Calculated properties

At the r2SCAN level, As4GaIn3 (#164) shows a volume of the unit cell (8 atoms) of 177.8 Å³.
According to PBEsol, CdMgSe2 (#160) has a conventional cell volume (hexagonal axes) of 326.1 Å³ and a number of formula units Z of 3.
According to r2SCAN, AsHgMg (#2) has a cell volume V of 158.4 Å³ and a number of formula units Z of 2.
At the r2SCAN+rVV10 level, Bi2GeSb2Se7 (#156) shows a unit cell volume (12 atoms) of 324.9 Å³ and a volume per atom of 27.07 Å³.
At the MACE-MPA-0 (machine-learned potential) level, Sr8RuPt3 (Pm-3m) shows a cell volume of 409.3 Å³ and a number of formula units Z of 1.
At the HSE06 level, Co4InPd5 (#123) (remark: doubtful: the cell isn't fully relaxed) shows a cell volume V (Z = 1) of 146.4 Å³.
According to PBEsol, CoFeNi5Pt (#71) has a volume of the unit cell (16 atoms) of 178.9 Å³.
At the HSE06 level, Gd2UO6 (P-3m1) shows a conventional cell volume (9 atoms) of 117.6 Å³.
According to r2SCAN+rVV10, AlGaLa2O6 (#148) has a conventional cell volume (hexagonal axes, 30 atoms) of 337.8 Å³.
At the HSE06 level, GaInLu2N4 (#38) shows a unit cell volume of 241.4 Å³ and a number of formula units Z of 2.
At the r2SCAN+U level, Mg6MnO8 (Fm-3m) shows a unit-cell volume of 585.6 Å³, a number of formula units Z of 4 and a volume per atom of 9.760 Å³.
According to HSE06+D3, AlBr4Ga3S4 (#8) has a unit-cell volume of 634.0 Å³ and a number of atoms in the cell of 24.
At the PET-OMat-S (machine-learned potential) level, C3Si2W (#44) shows a conventional cell volume (Z = 2) of 136.4 Å³.
At the SevenNet-l3i5 (machine-learned potential) level, CCrMo (#46) shows a cell volume V (12 atoms) of 126.1 Å³.
According to PBEsol, KO3Ti (#12) has a conventional cell volume (20 atoms) of 243.4 Å³ and a volume per atom of 12.17 Å³.
According to BEEF-vdW, AgH3K (#139) has a cell volume V of 304.9 Å³, a number of formula units Z of 4 and a volume per atom of 15.24 Å³.
At the MACE-MPA-0 (machine-learned potential) level, Li2BaSiSe4 (I-42m) shows a volume of the unit cell (16 atoms) of 408.7 Å³ and a volume per atom of 25.54 Å³.
According to MACE-MPA-0 (machine-learned potential), Ag3Ca4Co2CuO4S4 (#21) has a unit-cell volume (Z = 2) of 565.1 Å³.
At the PBE level, rock-salt lanthanum bismuthide shows a volume of the unit cell of 294.6 Å³ and a number of atoms in the cell of 8.
At the MEAM (force field) level, Ni2Pd (#164) shows a volume of the unit cell (Z = 1) of 37.44 Å³.
At the PET-OMat-S (machine-learned potential) level, Hg2P4SiSn (#82) shows a volume of the conventional unit cell (16 atoms) of 383.5 Å³.
At the PET-OMAD-S (machine-learned potential) level, N2TiZr (#12) shows a volume of the unit cell (24 atoms) of 254.8 Å³.
At the r2SCANh level, Cu16Ge8Hg7S32Sr (#8) shows a conventional cell volume (128 atoms) of 2568 Å³.
At the PBE level, B2Rh6Sn5 (#189) shows a cell volume V of 216.1 Å³ and a number of formula units Z of 1.